Calculated properties

Calculations on KLiMg2P2 (space group P4/nmm) with r²SCANh yield a total magnetic moment per formula unit of 0.00 μB.

Calculations on SrLaAlGeO<sub>6</sub> (space group F-43m) with hybrid DFT (HSE06) yield a total spin moment of 0.00 μB/formula unit.

With TM, we obtain for Pd3Ni5 (space group Cmmm) (remark: another spin order may be lower) a magnetic moment of 4.6 μB per formula unit.

Calculations on LaVSe<sub>2</sub>Te<sub>2</sub> (space group P-6m2) with rVV10 (remark: another spin order may be lower) yield a magnetic moment of 2.00 μB/formula unit.